* rock-salt SrTe (space group Fm-3m): r2SCAN + SOC intrinsic Seebeck coefficient at 900 K -320 μV/K
* R-3c AlF3(10-14) on Fm-3m Ir(110): r2SCAN+rVV10 (remark: an idealized interface; this method failed its lab check) clamped-ion inverse interface capacitance -0.8 m²/F, EOT increase with ions held fixed -0.3 Å
* Sr3Si2P4 (space group C2/c, #15), calculated at 600 K: r2SCAN+rVV10 lattice thermal conductivity κL 1.8 W/(m·K), κL (isotopically pure) 1.8 W/(m·K), κ_lat (grain size 100 nm) 1.3 W/(m·K), phonon thermal diffusivity 1.1 mm²/s, volumetric heat capacity at constant volume 1.62 MJ/(m³ K), specific-heat-weighted anharmonic phonon linewidth in percent of frequency 2.8
* Y2Ag2Te (space group P-6m2): PBEsol elastic stiffness coefficient c33 78.57 GPa, elastic stiffness coefficient c44 11.02 GPa, Hill-averaged Poisson ratio 0.420, polycrystalline longitudinal sound velocity 3.550 km s⁻¹, transverse wave speed cT in a polycrystalline solid 1.319 km s⁻¹, Debye characteristic temperature from elastic data 151.4 K
* O'3-NaNiO2 (space group C2/m): r2SCAN+U phonon mean free path at 50% cumulative lattice thermal conductivity at 300 K (BTE, r2SCAN+U) 18.7 nm, four-phonon contribution to the total scattering rate of heat-carrying phonons at 300 K (BTE, r2SCAN+U) 8.0 %
* C13H8Br2O (space group Ccc2): r2SCAN+rVV10 electron DOS mass mde 5.3 m_e, electron effective density of states (Nc) at 300 K 3.1e+20 per cm³, gap to the next-higher conduction band 0.03 eV, mh* 12 m_e, DOS effective mass m*_DOS (holes) 8.4 m_e, effective valence band density of states (300 K) 6.1e+20 per cm³
* K4V2O3(SO4)4 (space group P-1, #2): r2SCAN shifted to the HSE06 gap photon energy at which the direct absorption coefficient reaches 1 μm⁻¹ 3.45 eV, calculated absorption threshold measured from the band-gap energy 0.01 eV, photon energy at which the direct absorption coefficient reaches 10 μm⁻¹ 3.88 eV, α_direct at λ = 589 nm 0.00 per μm, ideal PCE at 0.5 μm absorber thickness (direct transitions only) 1.1 %
* CrAs (space group P63/mmc), (11-24) surface: r²SCAN work function 4.59 eV
* ZrFeCo2 (space group R-3m): r2SCAN + SOC total spin magnetisation (μ₀M_spin) 0.97 T
* La2ZnO2 (space group I4/mmm, #139): HSE06 lowest optical phonon frequency at Γ (imaginary shown as negative) 66.79 cm-1
* diamond-cubic germanium (space group Fd-3m, #227): PBE+D3 polycrystalline shear modulus G 47.8 GPa, Young's modulus of a randomly oriented polycrystal 115 GPa, effective isotropic Poisson ratio 0.199, elastic stiffness coefficient c11 110 GPa, elastic stiffness coefficient c12 40.4 GPa, elastic stiffness coefficient c13 40.4 GPa [measured: shear modulus = 55 GPa (polycrystal, 298 K), Young's modulus = 133 GPa (polycrystal, 298 K), Poisson's ratio = 0.278 (cubic), C11 = 128.9 GPa (single crystal, 298 K), C12 = 48.3 GPa (diamond, 300 K)]
* C18H28Cl4N4O10S2Zn (space group P-1): r2SCAN+rVV10 E_above_hull 275 meV/atom, atomisation energy per atom 4.37 eV/atom, ρ 1.81 g/cm³
* KFeH4P4O14 (space group P-1, #2): r2SCAN+U+rVV10 shifted to the HSE06 gap photon energy at which the direct absorption coefficient reaches 1 μm⁻¹ 4.44 eV, calculated absorption threshold measured from the band-gap energy 0.05 eV, photon energy at which the direct absorption coefficient reaches 10 μm⁻¹ 4.73 eV, α_direct at λ = 589 nm 0.00 per μm, ideal PCE at 0.5 μm absorber thickness (direct transitions only) 0.0 %
* Nb3Ge5As (space group C2): LDA atomic volume 15.8 Å³ per atom
* La(111) deposited on SrHfO3(001): r2SCAN+rVV10 with HSE06 band edges φBn 0.99 eV
* Ba2AuCuAl6 (space group R-3m): PET-OMat-S (machine-learned potential) bulk elastic modulus 55 GPa
* SrAgZnSn2 (space group I-4m2, #119): r²SCAN Drude plasma frequency 4.54 eV, Fermi-surface rms average of vF 9.48 ×10⁵ m/s, ρ0 × λ 23.1 ×10⁻¹⁶ Ω m², ωp,min 3.81 eV, largest principal value of ωp 4.86 eV, ρλ product along the best axis 20.5 ×10⁻¹⁶ Ω m²
* Co4MnSe8 (space group F-43m): r2SCAN + SOC orbital moment of Co for a-axis magnetisation 0.014 μ_B, orbital moment of Mn for a-axis magnetisation 0.022 μ_B
* hexagonal titanium diboride: vdW-DF3-opt2 bulk elastic modulus 260 GPa [measured: bulk modulus = 251 GPa (298 K, adiabatic)]
* Fm-3m K2Se(110) on Pm-3m BaZrO3(110): r2SCAN+rVV10 ideal work of separation 0.913 J m-2, d_min (film–substrate) 2.51 Å, interface dipole (ID) -1.35 eV
* TiFeAs (space group P-62m): r2SCAN+DMFT at 600 K with a fixed double counting, paramagnetic Eg (DMFT, paramagnetic) 0.0 eV, maximum root-mean-square z component of the instantaneous local moment in DMFT 1.96 μ_B, largest long-time local moment (z component, paramagnetic DMFT) 1.12 μ_B
* HfTi2Ni9 (space group P4/mmm, #123): r²SCAN calculated band gap in the presence of spin-orbit coupling 0.00 eV
* In2AlAs3 (space group Imm2, #44): PBEsol formation enthalpy -0.27 eV/atom
* Li5Co2S4Br (space group Imm2, #44): PBEsol ρ 3.088 g/cm³, mean nearest-neighbor separation 2.374 Å, lattice parameter a 8.150 Å, unit-cell edge length b 8.153 Å, cell length c 5.837 Å, average distance from the Li site to its first coordination shell 2.846 Å
* Na2US3 (space group C2/m, #12): r²SCAN μ0M 0.17 T, spin polarization P at the Fermi energy 100 %
* Sc2Ni2In (space group Cmmm, #65): r²SCAN electronic DOS at the Fermi energy 0.58 per eV per atom
* baddeleyite (zirconium oxide), C–H defect pair (C(O)–H(i)): r²SCAN metastable (3+/4+) transition level above the valence band 1.11 eV, metastable (2+/3+) triple donor level above the valence band 1.89 eV, metastable (1+/2+) double donor level above the valence band 1.85 eV, metastable (0/1+) donor level above the valence band 2.38 eV, metastable (1−/0) acceptor level above the valence band 1.95 eV
* BaAu5In (space group I-4m2, #119): r²SCAN C11 121 GPa, C12 79.3 GPa, C13 63.1 GPa, C33 150 GPa, C44 14.3 GPa, C66 9.7 GPa
* phosphorus nitride imide (space group P212121, #19), n-type carriers: r2SCAN + SOC peak thermoelectric power factor per relaxation time at 300 K 11 ×10¹⁰ W/(m K² s), peak thermoelectric power factor per relaxation time at 600 K 29 ×10¹⁰ W/(m K² s), peak thermoelectric power factor per relaxation time at 900 K 48 ×10¹⁰ W/(m K² s)
* Y2ZnTe (space group R-3m): r2SCAN+rVV10 reflectivity at 450 nm 33 %, reflectivity at 550 nm 30 %, reflectivity at 633 nm 43 %, reflectivity at 650 nm 44 %
* PdPtIn2F12 (space group C2/m): optB88-vdW (remark: doubtful: it includes the strain energy of another functional's geometry) PtInF6–PdInF6 mixing energy (C2/m endmembers as reference) -16.70 meV/atom
* alpha-quartz GeO2 (space group P3121), Si on Ge's site next to a vacancy of O: HSE06 (remark: Si_Ge–v_O(+2) may not be converged) binding energy of the complex ((Si(Ge)-Vac(O))[2+] formed from Si(Ge)[0] + Vac(O)[2+], > 0 is attractive) -0.10 eV